Formula  Method  Remark  Volumetric mass density [g/cc]  Modulus of elasticity [GPa]  Average cation coordination number  Mean bond length [Å]  Formation energy per atom (E_form) [eV/atom]
amorphous Sn30Ga27Zn23In20 oxide  r²SCAN+rVV10  a learned potential made the glass  6.083  109.972  5.098  2.028  -1.781